Computed values

* P41212 Ti5Si4(001) on P-4m2 CdZnTe2(100) [zincblende (110)]: r²SCAN+rVV10 (remark: this method failed a lab check: work of separation) ideal work of separation 1.35 J m⁻²
* Ba2MgWO6(100) deposited on BaSrTi2O6(110) [perovskite (100)]: r²SCAN+rVV10 ideal work of separation 2.86 J m⁻², minimum atom–atom distance between film and substrate 1.85 Å, interface dipole barrier -2.84 eV
* As2Te3(201) deposited on AlInP2(100) [zincblende (110)]: r²SCAN+rVV10 ideal work of separation 0.31 J m⁻², minimum atom–atom distance between film and substrate 2.47 Å, interface dipole barrier -0.46 eV
* Pm-3m BaZrO3(100) on Pa-3 PtP2(100): r²SCAN+rVV10 ideal work of separation 1.19 J m⁻², minimum atom–atom distance between film and substrate 1.65 Å, interface dipole barrier -2.02 eV